DFT results

compound & space group & system & theory & remark & result \\
\hline
NiNbO4 & P2/c & - & HSE06 & - & sizes of the largest moments within atomic spheres (Ni) 0.93 μB \\
Cu3SiS4 & I-42m & - & r²SCAN & - & resistivity at 300 K of a square wire 8 nm wide in r2SCAN, with any correction for spin-orbit coupling 82.1 μΩ cm; Drude lifetime of the electrons at 300 K in r2SCAN, with any correction for spin-orbit coupling 12.2 fs; phonon-limited resistivity at 77 K by Ziman's formula in r2SCAN, with any correction for spin-orbit coupling 8.71 μΩ cm; plasma energy in r2SCAN, with any correction for spin-orbit coupling 2.61 eV; rise of the phonon-limited resistivity with temperature at 300 K 0.387 % per K; ratio of the highest to the lowest resistivity by direction in r2SCAN, with any correction for spin-orbit coupling 1.05 \\
HfMn3Co3Ru & R-3m & - & r²SCAN & - & volume 13.2 Å³/atom \\
Cs2NaErF6 & Fm-3m & electrons as charge carriers & HSE06 & - & Seebeck coefficient at 900 K (doping 1e+18 per cm³) -534 μV/K; Seebeck coefficient at 900 K (doping 1e+19 per cm³) -337 μV/K; Seebeck coefficient at 900 K (doping 1e+20 per cm³) -155 μV/K \\
MgCo3MnO8 & C2 & calculated at 600 K & r²SCAN+U & - & median free path (heat carriers) 14 nm; median speed (heat carriers) 4.8 km/s; median lifetime (heat carriers) 3.2 ps \\
Ni2Ge & P63/mmc & - & r²SCAN & - & interband ε2 (3 eV) 9.2; interband ε2 (5 eV) 12 \\
PbV(PO4)2 & C2/m & - & r²SCAN+U & - & hole mass (along b) 4.0 m_e; hole mass (at 6° from c) 8.8 m_e \\
RbHoS2(11-20) [R-3m]/MoTe2(0001) [P63/mmc] junction, lattice match 2 & - & - & r²SCAN+rVV10 & - & work of separation 0.303 J/m²; shortest distance across 3.55 Å; interface dipole -0.333 eV \\
TiMo & Cmmm & - & r²SCAN & - & resistivity times mean free path along worst axis 13.5 ×10⁻¹⁶ Ω m²; spin polarisation of current 21 % \\
CsH3Zn2S2O10 & C2/m & - & PBEsol & without LO-TO splitting & highest zone-center phonon 3722 cm-1 \\
ZrO2(001) [P42/nmc]/NiSi(001) [Pnma] junction & - & - & r²SCAN+rVV10 & an idealized interface; this method failed its lab check & inverse interface capacitance with relaxed ions -0.9 m²/F; added equivalent oxide thickness with relaxed ions -0.3 Å \\
KNdP4O12 & P21 & - & r²SCAN & without LO-TO splitting & highest zone-center phonon 1328 cm-1 \\